First-principles data

Within r2SCAN, K3Au2Br (P4/mmm) is found to have a unit-cell volume of 185.2 Å³, a number of atoms in the cell of 6 and a volume per atom of 30.86 Å³.

Within PBE+U, MnCu2O3 (Pmmn) is found to have a unit-cell volume (Z = 2) of 134.9 Å³.

Within r2SCAN, Ca26BiS27 (I4/mmm) is found to have a unit-cell volume of 2517 Å³ and a number of atoms in the cell of 108.

gamma′-Ni3Ga was studied in CHGNet 0.3.0 (machine-learned potential), where its unit-cell volume equals 45.64 Å³ and its number of formula units Z equals 1.

Fr2AgInF6 (Fm-3m) was studied in r²SCANh, where its unit-cell volume (Z = 4) equals 760.4 Å³ and its volume per atom equals 19.01 Å³.

Within r2SCAN, Sr5Mg2In (Pbam) is found to have a unit-cell volume of 648.0 Å³ and a number of atoms in the cell of 16.

RaPtBr2Cl4 (C2) was studied in mBEEF, where its unit-cell volume (16 atoms) equals 490.2 Å³.

MgDy2S3 (P-3m1) was studied in PET-OMat-S (machine-learned potential), where its unit-cell volume equals 120.8 Å³ and its number of atoms in the cell equals 6.

Within r²SCAN+rVV10, Pb3STeSe (C2/m) is found to have a unit-cell volume of 711.5 Å³, a number of atoms in the cell of 24 and a volume per atom of 29.65 Å³.

Within SevenNet-0 (machine-learned potential), L12 Pu3Ga (remark: not the ground state) is found to have a unit-cell volume of 113.8 Å³ and a number of formula units Z of 1.

Cs4BaNa7 (P-3m1) was studied in MACE-MPA-0 (machine-learned potential), where its unit-cell volume equals 749.1 Å³, its number of atoms in the cell equals 12 and its volume per atom equals 62.42 Å³.

Ca2Pt3CuAs4 (P-4m2) was studied in r2SCAN, where its unit-cell volume (Z = 1) equals 189.3 Å³.

La3Pb (Pm-3m) was studied in PBEsol, where its unit-cell volume (Z = 1) equals 123.8 Å³.

CaMgGe (P-62m) was studied in r2SCAN, where its unit-cell volume equals 207.1 Å³ and its number of atoms in the cell equals 9.

Within LDA, Cd2SeTe (R3m) is found to have a unit-cell volume (hexagonal axes) of 362.9 Å³, a number of formula units Z of 3 and a volume per atom of 30.24 Å³.

GaInSeS (P3m1) was studied in r²SCAN+D3(BJ), where its unit-cell volume equals 101.7 Å³ and its number of formula units Z equals 1.

Within PBEsol, V8CrW3 (C2/m) is found to have a unit-cell volume of 324.1 Å³, a number of atoms in the cell of 24 and a volume per atom of 13.51 Å³.

Within LDA, MoZn6 (Fm-3m) is found to have a unit-cell volume of 418.4 Å³ and a number of atoms in the cell of 28.

Within r2SCAN, LuRe2B2C (I4/mmm) is found to have a unit-cell volume (12 atoms) of 151.4 Å³ and a volume per atom of 12.62 Å³.

Within MACE-MPA-0 (machine-learned potential), Au5Sn (C2/m) is found to have a unit-cell volume (12 atoms) of 228.9 Å³ and a volume per atom of 19.07 Å³.

LaBiAl2O6 (P42/mcm) was studied in SevenNet-0+D3(BJ) (machine-learned potential), where its unit-cell volume equals 215.3 Å³ and its number of formula units Z equals 2.

Within r2SCAN, BaSr2(O2)3 (P-1) is found to have a unit-cell volume (Z = 1) of 135.6 Å³.

Li2Ti2VN5 (Ama2) was studied in r2SCAN, where its unit-cell volume equals 385.2 Å³ and its number of formula units Z equals 4.

Na2TiO3 (C2/m) was studied in r²SCAN+U, where its unit-cell volume (Z = 4) equals 262.3 Å³.

Within PET-MAD-S 1.6 (machine-learned potential), Mg4Li3Ge (R-3m) is found to have a unit-cell volume (hexagonal axes) of 457.9 Å³ and a number of atoms in the cell of 24.

Cu2HgSiSSe3 (Cm) was studied in r2SCAN, where its unit-cell volume equals 346.3 Å³ and its number of formula units Z equals 2.

Within PBEsol, Ge2Nb2O7 (C2/m) is found to have a unit-cell volume of 337.5 Å³ and a number of formula units Z of 2.

HfZn2 (P-3m1) was studied in WC, where its unit-cell volume (Z = 2) equals 94.99 Å³ and its volume per atom equals 15.83 Å³.

Cs2AgAs (Cmcm) was studied in r2SCAN, where its unit-cell volume (Z = 4) equals 591.6 Å³ and its volume per atom equals 36.98 Å³.

Within SevenNet-0 (machine-learned potential), AsP3 (R3) (remark: doubtful: it relaxed to a cell whose proportions differ from the given one's by over 8%) is found to have a unit-cell volume (hexagonal axes, 12 atoms) of 256.9 Å³.

LaAuO2 (R-3m) was studied in HSE06, where its unit-cell volume (hexagonal axes) equals 232.1 Å³, its number of formula units Z equals 3 and its volume per atom equals 19.34 Å³.

Sn2Ge2Si3C (Pm) was studied in PBEsol, where its unit-cell volume (16 atoms) equals 343.9 Å³.